crystal & space group & functional & result \\
\hline
MnCo$_{3}$ & #59 & r2SCAN & unscreened free-carrier plasma energy ħω_p 5.46 eV; lowest principal unscreened plasma frequency 4.97 eV; energy of the lowest-lying plasmon 10.27 eV; quasi-static Q$_{LSPR}$ (−ε$_{1}$/ε$_{2}$) at 633 nm 0.20; total solar absorptance of an opaque surface 35 %; visible light transmission (VLT) through a 10 nm film 18 % \\
TaRh$_{6}$Pt$_{2}$ & #12 & r2SCAN & unscreened free-carrier plasma energy ħω_p 4.23 eV; lowest principal unscreened plasma frequency 4.06 eV; quasi-static Q$_{LSPR}$ (−ε$_{1}$/ε$_{2}$) at 633 nm 0.61; total solar absorptance of an opaque surface 25 %; visible light transmission (VLT) through a 10 nm film 13 %; width of the photon-energy range with hyperbolic dispersion 0.00 eV \\
PtAg$_{6}$Au$_{8}$ & #148 & r2SCAN & unscreened free-carrier plasma energy ħω_p 5.52 eV; lowest principal unscreened plasma frequency 5.23 eV; quasi-static Q$_{LSPR}$ (−ε$_{1}$/ε$_{2}$) at 633 nm 1.0; total solar absorptance of an opaque surface 27 %; visible light transmission (VLT) through a 10 nm film 40 %; width of the photon-energy range with hyperbolic dispersion 0.00 eV \\
NbNi$_{4}$Al & #12 & r2SCAN & unscreened free-carrier plasma energy ħω_p 3.94 eV; lowest principal unscreened plasma frequency 2.88 eV; energy of the lowest-lying plasmon 16.02 eV; total solar absorptance of an opaque surface 45 %; visible light transmission (VLT) through a 10 nm film 22 %; width of the photon-energy range with hyperbolic dispersion 0.00 eV \\